First-principles data

[r²SCAN] CuAlS₂ (space group P2₁/c): net moment per formula unit = 0.00 μB
[GGA-PBE] CdI2 (space group P42/nmc): total spin moment per formula unit = 0.00 μB
[r²SCAN+rVV10] Sn₂O₂Br (space group I4/mmm): total magnetic moment = 0.00 μB/formula unit
[r²SCAN+rVV10] GdIn₁₇Ga₁₈As₃₆ (space group P4̄m2) (remark: the magnetic order is undecided): net moment per formula unit = 7.00 μB